DD-RSH-CAM gives the sulfur self-interstitial in MgS (magnesium sulfide) (space group No. 160) (remark: further charges may be stable) a (4+/2+) charge transition level above the VBM of 0.20 eV, a (4+/2+) charge transition level below the CBM of 5.40 eV, a (2+/0) charge transition level above the VBM of 1.43 eV, a (2+/0) charge transition level below the CBM of 4.17 eV, a (0/2−) charge transition level above the VBM of 4.03 eV and a (0/2−) charge transition level below the CBM of 1.57 eV.
r²SCAN+rVV10 gives ordered Ba0.5Sr0.5As (space group No. 189) an E_hull of 41 meV atom⁻¹, an atomisation energy per atom of 3.83 eV atom⁻¹ and a density ρ of 4.68 g/cc.
HSE06 predicts that OsGa3 (space group P42/mnm) (-2.4% biaxial strain in the (001) plane) has a calculated smallest direct gap of 1.494 eV.
r2SCAN predicts that SrNi4Sn2 (space group No. 140) has a density of states at the Fermi level of 0.66 per eV per atom.
r²SCAN+U predicts that Li2MnSiO4 (lithium manganese silicate) (space group No. 7) (at 300 K) has a frequency at which the normalised accumulated lattice thermal conductivity for 100 nm crystallites reaches 50% of 79 cm⁻¹ and a frequency at which the normalised accumulated lattice thermal conductivity for 100 nm crystallites reaches 90% of 191 cm⁻¹.
r²SCAN+U gives Mn2GeO4 (space group Pbam) a maximum sphere-projected spin moment of 4.19 Bohr magnetons and a ΔE (lowest non-altermagnetic order minus lowest altermagnetic order) of -25 meV per magnetic atom.
r2SCAN gives Ta10W (space group No. 12) a CIELAB lightness L* of 70, a CIELAB red-green coordinate a* of 5 and a yellowness (b*) of -3.
r2SCAN predicts that Rb4IO6 (space group No. 167) has a plasma energy of 0.26 eV, a root-mean-square Fermi velocity of 0.35 ×10⁵ m/s, an interconnect figure of merit ρλ of 277 ×10⁻¹⁶ Ω m², a minimum unscreened plasma frequency of 0.24 eV, a maximum plasma energy ħω_p of 0.27 eV and a resistivity × MFP along the best axis of 270 ×10⁻¹⁶ Ω m².
HSE06+SOC predicts that holes in Ba5SrTe6 (space group C2/m) has a peak thermoelectric power factor per relaxation time at room temperature of 6.0 ×10¹⁰ W/(m K² s), a peak thermoelectric power factor per relaxation time at 600 K of 19 ×10¹⁰ W/(m K² s) and a peak thermoelectric power factor per relaxation time at 900 K of 34 ×10¹⁰ W/(m K² s).
HSE06 predicts that InTaF6 (space group No. 148) (remark: doubtful) has a directional harmonic mean hole mass ⟨1/m_h*⟩⁻¹ of 1.293 m_0.
HSE06 predicts that C7H5N3OS (space group No. 14) has a calculated bandgap energy of 3.36 eV.
r2SCAN predicts that HoPt4In (space group No. 216) has a CIELAB lightness L* of 81, a CIELAB red-green coordinate a* of -7, a yellowness (b*) of 4 and a C* of 8.